Q: What does r2SCAN with hybrid band edges give for Si0.9Y0.1O1.95 on 4H-SiC (remark: a learned potential made the glass)?
A: The hole barrier is 2.754 eV.

Task: estimate the r2SCAN result for Ba2Au4Ga3Sn (space group P-4m2, #115).
Answer: permittivity at 633 nm (ε1) -12 and permittivity at 633 nm (ε2) 22

Q: What does r2SCAN+U give for Ba2LaFe2O6F (space group P4/nmm)?
A: The largest atomic moment is 3.89 μB, the magnetisation is 0.00 T and the lead of parallel spins over the best other order is -274 meV per magnetic atom.

Task: estimate the r2SCAN+rVV10 result for TaSe3 (space group P21/m, #11).
Answer: shear modulus 27.3 GPa, Young's modulus 69.0 GPa, Poisson ratio 0.26, density 7.94 g/cm³, hydrostatic bulk modulus 40.6 GPa and universal anisotropy index 3.3